First-principles data

With r2SCAN, we obtain for RhSbO4 (space group I41md) a mean force-constant self-term for Rh of 516 N/m, a mean force-constant self-term for Sb of 525 N/m and a mean force-constant self-term for O of 266 N/m.
Calculations on chromic anhydride (CrO3) (space group Pmc21) with r2SCAN+rVV10 yield an energy spacing of the two uppermost valence bands of 0.05 eV.
Calculations on AsBCl5GeH3Si (space group P21/m) (1 GPa) with HSE06+D3(BJ) yield a computed minimum direct band gap of 3.554 eV.
Calculations on Ag2PdCl2F2 (space group Cmce) with r2SCAN yield a main component V_zz of the EFG tensor at F of 15.0 ×10²¹ V/m² and a F quadrupolar asymmetry parameter η_Q of 0.46.
Calculations on Ba3Ga4 (space group Immm) with r2SCAN yield an elastic stiffness constant C44 of 18.1 GPa, an elastic stiffness constant C55 of 6.7 GPa and an elastic stiffness constant C66 of 20.3 GPa.
Calculations on Ca_Zr in Ca2O8Zr3 (space group C2/m) (on the 2a site, fractional coordinates 0, 0, 0) with r2SCAN with HSE06 band edges (remark: further charges may be stable) yield a ZPL energy for electron capture by the -1 charge state of 4.00 eV, a relaxation energy for electron capture in charge state -1 of 1.27 eV, a mean energy of the phonons coupled to electron capture by a center of charge -1 of 51 meV, a Huang–Rhys factor (lower bound) for electron capture in the -1 charge state of 25.1, a configuration-coordinate crossing-point barrier for electron capture by the -1 charge state of 1.47 eV and an emission peak energy for radiative electron capture in charge state -1 of 2.73 eV.
With r2SCAN, we obtain for HgSnSe (space group P3m1) an average volume per atom of 29.0 A^3/atom.
With r2SCAN + spin-orbit coupling, we obtain for MgTaCo4 (space group F-43m) a m_L(Mg) with spins along the a direction of -0.003 μ_B, a m_L(Ta) with spins along the a direction of -0.014 μ_B and a m_L(Co) with spins along the a direction of 0.082 μ_B.
Calculations on Al13Co4 (space group C2/m) with r2SCAN yield a volume-normalised absorption cross-section of a small spherical particle in water over 400–700 nm of 9.2 μm²/μm³ and a volume-normalised absorption cross-section of a small spherical particle in water over 700–1350 nm of 4.0 μm²/μm³.
With r2SCAN, we obtain for Ca2Sn4Sr (space group C2/c) a main component V_zz of the EFG tensor at Sr of 4.45 ×10²¹ V/m², a Sr quadrupolar asymmetry parameter η_Q of 0.28, a magnitude of the Sr quadrupole coupling constant of 32.8 MHz, a highest NQR transition frequency for Sr of 5.43 MHz, a main component V_zz of the EFG tensor at Ca of -0.56 ×10²¹ V/m² and a Ca quadrupolar asymmetry parameter η_Q of 0.24.
With r2SCAN, we obtain for Lu2O6U (space group Immm) a computed band gap of 1.49 eV.
With r2SCAN, we obtain for V4WRh5 (space group Pmmm) a modulus of elasticity in shear of 105 GPa, an E-modulus of 275 GPa, a Poisson's ratio (μ) of 0.31, a mass density of 10.9 g/cm3, a bulk modulus (K) of 242 GPa and an A_U of 1.5.
Calculations on O13Pb4Sn3W (space group R3m) with r2SCAN yield an energy above the hull (EAH) of 0.0 meV per atom, a cohesive energy of 4.91 eV atom⁻¹, a mass density of 8.74 g/cm3 and a formation energy with SOC of -1.706 eV atom⁻¹.
With HSE06 + spin-orbit coupling, we obtain for holes in BiZnInS4 (space group Imma) a Seebeck coefficient at room temperature and a carrier concentration of 1e+18 cm⁻³ of 646 μV/K, a Seebeck coefficient at room temperature and a carrier concentration of 1e+19 cm⁻³ of 448 μV/K, a Seebeck coefficient at room temperature and a carrier concentration of 1e+20 cm⁻³ of 258 μV/K and a Seebeck coefficient at room temperature and a carrier concentration of 1e+21 cm⁻³ of 84 μV/K.
With r2SCAN, we obtain for IrTc (space group P-6m2) a free-carrier plasma frequency of 7.95 eV, a root-mean-square Fermi velocity of 6.95 ×10⁵ m/s, a product of resistivity and mean free path of 5.52 ×10⁻¹⁶ Ω m², a minimum plasma frequency of 7.80 eV, a largest principal value of ω_p of 8.22 eV and a resistivity–mean free path product along the best axis of 4.89 ×10⁻¹⁶ Ω m².
With r2SCAN, we obtain for Ba4InPd4 (space group P42/n) a DOS(E_F) of 0.60 per eV per atom.